Calculated properties

compound & space group & system & functional & remark & result \\
\hline
4BS (Pb₅SO₈) & - & +2% biaxial (001) strain at constant perpendicular cell length & HSEsol+SOC & - & calculated smallest direct gap 3.211 eV \\
Na₃SbSe₃ & P2₁3 & - & r2SCAN+rVV10 & - & slope of Eg versus pressure -42.4 meV/GPa; calculated change in band gap per unit volumetric strain 1.00 eV; calculated hydrostatic deformation potential of the lowest direct gap (dE/d ln V) 1.12 eV; bulk modulus of elasticity 23.6 GPa \\
MoSe2 & P-6m2 & - & r2SCAN+rVV10 and r2SCAN & - & electron Fröhlich coupling constant 0.027; polaron binding energy for electrons 1.0 meV; polaron mass for electrons 0.63 mₑ; hole–LO-phonon Fröhlich coupling αh 0.036; hole polaron stabilization energy 1.3 meV; polaron mass for holes 1.1 mₑ \\
C₁₉H₃₀I₂N₅Rh & P1 & - & r2SCAN+rVV10 & - & minimum hydrogen–carbon bond distance d_min 1.08 Å; minimum nitrogen–carbon bond distance d_min 1.15 Å; minimum rhodium–carbon bond distance d_min 1.97 Å; minimum rhodium–iodine bond distance d_min 2.80 Å \\
Hf₂TiNi₂Pd₂As₄ & Pm & - & r2SCAN & without LO-TO splitting & highest phonon wavenumber at q = 0 (without LO–TO splitting) 302 cm-1 \\
CsHI & Immm & - & r2SCAN+rVV10 & - & unsigned quadrupole coupling constant (QCC) of H 0.210 MHz; highest nuclear quadrupole resonance frequency of hydrogen 0.159 MHz; Vzz at the I nucleus -0.96 ×10²¹ V/m²; iodine electric field gradient (EFG) asymmetry parameter 0.43; unsigned quadrupole coupling constant (QCC) of I 16.0 MHz; highest nuclear quadrupole resonance frequency of iodine 4.65 MHz \\
C₈H₈OSe₂ & P1̄ & external pressure of 1 GPa & r2SCAN+D3(BJ) & doubtful & CBM effective mass 4.06 mₑ \\
TlRaVS₄ & P2₁/m & - & r2SCAN+rVV10 & - & VBM-referenced center of mass of the occupied S 3p partial DOS -1.71 eV \\
hexagonal ditantalum nitride & P3̄1m & dilute Sn solute & r2SCAN & it replaces Ta & solution energy referenced to the solute chemical potential at saturation 3.42 eV; change in volume on solute incorporation 4.6 Å³ per solute atom \\
Fe₂Co₃Pd & P4mm & - & HSE06 & doubtful: the cell isn't fully relaxed & D(E) averaged from about 0.2 eV below to about 0.2 eV above EF 0.326 states/eV per atom; spin polarization near EF -27.51 %; maximum local spin moment 3.433 Bohr magnetons \\
La5Co3 & P-1 & - & r2SCAN & - & bulk modulus B 37 GPa \\
potassium orthogermanate & P1̄ & electrons & HSE06 + spin-orbit coupling & - & highest power factor normalised by the relaxation time at room temperature 2.8 ×10¹⁰ W/(m K² s); highest power factor normalised by the relaxation time at 600 K 7.8 ×10¹⁰ W/(m K² s); highest power factor normalised by the relaxation time at 900 K 14 ×10¹⁰ W/(m K² s) \\